{"formula": "AlIn2P2As", "sg": "I-4m2", "xc": "PBEsol", "unit-cell volume (12 atoms) [Å³]": 293.2, "volume per atom [Å³]": 24.44}